Computed values

GeMoO8Y2 [I-4, tetragonal] by r²SCAN+D3(BJ) -> atomic volume 11.8 Å^3/atom